First-principles data

compound; space group; case; functional; result
CsNa2BiBr6; R3; -; r²SCAN+D4; "lowest zone-center optical phonon frequency (negative if imaginary) 29.94 1/cm; mean electronic dielectric constant ε_∞ 3.271; long-wavelength refractive index n_∞ averaged over polarisation directions 1.809; double refraction (n_e − n_o) -0.018"
AuAlS2; P2/c; +2.25% [001] uniaxial strain; PET-OMat-S+D3(BJ) (machine-learned potential); lowest zone-center optical phonon frequency (negative if imaginary) 44.73 1/cm
Ta4V5; P-3m1; -; SevenNet-0 (machine-learned potential); lowest zone-center optical phonon frequency (negative if imaginary) 66.94 1/cm
GaIn4P2As3; Imm2; biaxially strained by +3% in the (001) plane; r²SCAN; lowest zone-center optical phonon frequency (negative if imaginary) 48.64 1/cm
FeNi2Cu; P4/mmm; lattice fixed to that of FePd2Cu; HSE06; lowest zone-center optical phonon frequency (negative if imaginary) 95.20 1/cm
Hf2Al; I4/mcm; -; HSE06; lowest zone-center optical phonon frequency (negative if imaginary) 83.80 1/cm
rock salt zinc monoxide; -; +0.5% [001] uniaxial strain; r²SCAN; lowest zone-center optical phonon frequency (negative if imaginary) 222.8 1/cm
SrNiRuGe2; I-4m2; biaxially strained by +1.5% in the (001) plane; MACE-MPA-0 (machine-learned potential); lowest zone-center optical phonon frequency (negative if imaginary) 105.0 1/cm
Co4PtNi; P6/mmm; at a pressure of 3 GPa; EAM (force field); lowest zone-center optical phonon frequency (negative if imaginary) -95.38 1/cm
Rb2AcBiS4; P2/m; at 4 GPa; PBEsol; lowest zone-center optical phonon frequency (negative if imaginary) 47.19 1/cm
Fe2AlSi; P4/mmm; biaxially strained by -2.4% in the (100) plane; r²SCAN; lowest zone-center optical phonon frequency (negative if imaginary) 232.2 1/cm
Mg5S3SeTe; Imm2; at a pressure of 2 GPa; r²SCAN; "lowest zone-center optical phonon frequency (negative if imaginary) 47.69 1/cm; mean electronic dielectric constant ε_∞ 4.190; long-wavelength refractive index n_∞ averaged over polarisation directions 2.047"